DFT results

PET-OMat-S (machine-learned potential) run on D019 Fe3Ga, ε_biax = +0.8% in the (10-10) plane finished: min. optical phonon freq. at Γ (imag. as negative) = 120.5 cm^-1
optB88-vdW run on anatase hafnia, 6 GPa finished: min. optical phonon freq. at Γ (imag. as negative) = 115.4 cm^-1
DFT-r2SCAN run on CsInBr2 (R-3m), +1.5% biaxial strain in the (0001) plane finished: min. optical phonon freq. at Γ (imag. as negative) = 19.12 cm^-1, orientationally averaged electronic relative permittivity ε_r,∞ = 3.419, long-wavelength index of refraction (isotropic average) = 1.849, birefringence Δn (n_e − n_o) = -0.105
DFT (LDA) run on Ag2GaBO4 (I-4) finished: min. optical phonon freq. at Γ (imag. as negative) = 55.06 cm^-1
DFT-HSE06 run on CaLaPt (Cmcm) finished: min. optical phonon freq. at Γ (imag. as negative) = 39.78 cm^-1
SevenNet-0 (machine-learned potential) run on CuGeAsTe (R3m) finished: min. optical phonon freq. at Γ (imag. as negative) = 29.76 cm^-1
PET-OMat-S (machine-learned potential) run on MgPd5 (Cmmm), 4.5 GPa finished: min. optical phonon freq. at Γ (imag. as negative) = 120.1 cm^-1
DFT-r2SCAN run on Hf3BN2 (Immm), ε_biax = -1.5% in the (001) plane finished: min. optical phonon freq. at Γ (imag. as negative) = 127.0 cm^-1